Calculated properties

Al7Te10 [R32] was studied in r²SCAN+rVV10, where its bulk modulus divided by modulus of rigidity equals 1.41, its longitudinal sound velocity vL equals 3.22 km s⁻¹, its transverse speed of sound equals 1.94 km s⁻¹, its mean sound velocity vm equals 2.15 km s⁻¹, its ΘD equals 201 K and its minimum lattice thermal conductivity κ_min equals 0.39 W/(m K).
The (11-20) facet of CdInSbSe [R3m] (11.2 Å thick film) was studied in HSEsol, where its valence band maximum below the vacuum level equals 5.38 eV.
The (0001) surface of Li2SrAl2Ge2 [R-3m] was studied in DFT-r2SCAN, where its specific surface energy equals 0.91 J/m².
The (001) facet of CrIr3 [Pmmn] (9.3 Å thick film) was studied in DFT-PBEsol, where its specific surface energy equals 3.29 J/m².